Calculated properties

Q: What does PET-OMat-S (machine-learned potential) give for BaAu3 intermetallic in R-3m, #166?
A: The volume of the unit cell (hexagonal axes) is 324.3 Å³, the number of formula units Z is 3 and the volume per atom is 27.03 Å³.